Simulation summary

Q: What does r2SCAN meta-GGA give for cubic Ho6Mn23 (Fm-3m, cubic)?
A: The shear modulus is 61.5 GPa, the modulus of elasticity is 142 GPa, the Poisson coefficient is 0.16, the theoretical density is 7.35 g/cm^3, the B is 69.3 GPa and the A_U is 0.00.

Q: What does r2SCAN meta-GGA give for rhombohedral CuMg8Al15O32 (R-3m, rhombohedral)?
A: The shear modulus is 104 GPa and the modulus of elasticity is 266 GPa.

Q: What does r2SCAN meta-GGA give for monoclinic SrSiH6 (C2/c, monoclinic)?
A: The shear modulus is 23 GPa and the modulus of elasticity is 58 GPa.

Task: estimate the r2SCAN meta-GGA result for tetragonal LaNi2AsP (P4/nmm, tetragonal).
Answer: shear modulus 67.6 GPa, modulus of elasticity 173 GPa, Poisson coefficient 0.28, theoretical density 7.44 g/cm^3, B 133 GPa and A_U 0.29

Task: estimate the r2SCAN meta-GGA result for orthorhombic YRh2Pt3 (Cmmm, orthorhombic).
Answer: shear modulus 86.9 GPa, modulus of elasticity 228 GPa, Poisson coefficient 0.31, theoretical density 14 g/cm^3, B 204 GPa and A_U 0.23

Q: What does r2SCAN meta-GGA give for monoclinic LiRuO3 (C2/m, monoclinic)?
A: The shear modulus is 33 GPa and the modulus of elasticity is 88 GPa.

Task: estimate the r2SCAN meta-GGA result for tetragonal Ba2Zn7Al (P-4m2, tetragonal).
Answer: shear modulus 13.0 GPa, modulus of elasticity 35.6 GPa, Poisson coefficient 0.37, theoretical density 5.70 g/cm^3, B 44.3 GPa and A_U 15

Task: estimate the r2SCAN meta-GGA result for Sc3RhAl3Si2 (P-62m).
Answer: shear modulus 87.5 GPa, modulus of elasticity 211 GPa, Poisson coefficient 0.20, theoretical density 4.08 g/cm^3, B 118 GPa and A_U 0.16

Task: estimate the r2SCAN meta-GGA result for orthorhombic KCuHfS3 (Cmcm, orthorhombic).
Answer: shear modulus 29.1 GPa, modulus of elasticity 71.9 GPa, Poisson coefficient 0.24, theoretical density 4.90 g/cm^3, B 40.6 GPa and A_U 2.1

Task: estimate the r2SCAN+U+rVV10 result for trigonal Mn2SnCl6 (P-31m, trigonal).
Answer: shear modulus 14 GPa and modulus of elasticity 38 GPa

Task: estimate the r2SCAN meta-GGA result for rhombohedral Mn4Co11Ga5 (R-3m, rhombohedral).
Answer: shear modulus 98.2 GPa, modulus of elasticity 250 GPa, Poisson coefficient 0.27, theoretical density 8.73 g/cm^3, B 183 GPa and A_U 1.4

Q: What does r2SCAN+rVV10 give for Ca7LaN3 (P3m1)?
A: The shear modulus is 11.9 GPa, the modulus of elasticity is 32.2 GPa, the Poisson coefficient is 0.35, the theoretical density is 2.62 g/cm^3, the B is 36.3 GPa and the A_U is 12.

Q: What does r2SCAN meta-GGA give for monoclinic LiNb3O8 (P2_1/c, monoclinic)?
A: The shear modulus is 61.3 GPa, the modulus of elasticity is 154 GPa, the Poisson coefficient is 0.26, the theoretical density is 4.99 g/cm^3, the B is 106 GPa and the A_U is 0.14.

Q: What does r2SCAN meta-GGA give for CsZnBP2O8 (P-1)?
A: The shear modulus is 17.4 GPa, the modulus of elasticity is 44.9 GPa, the Poisson coefficient is 0.29, the theoretical density is 3.54 g/cm^3, the B is 34.5 GPa and the A_U is 2.6.
Measurements on CsZnBP2O8 (P-1) find a density of 3.545 g/cm³ (triclinic, calculated from X-ray cell).

Q: What does r2SCAN meta-GGA give for sulvanite-type Cu3NbTe4?
A: The shear modulus is 23 GPa and the modulus of elasticity is 57 GPa.

Q: What does r2SCAN+rVV10 give for monoclinic IrBr3 (C2/m, monoclinic)?
A: The shear modulus is 14.4 GPa, the modulus of elasticity is 36.6 GPa, the Poisson coefficient is 0.28, the theoretical density is 6.85 g/cm^3, the B is 23.2 GPa and the A_U is 2.4.
Experimentally, IrBr3 (C2/m) has a density of 6.82 g/cm³ (monoclinic, 298 K).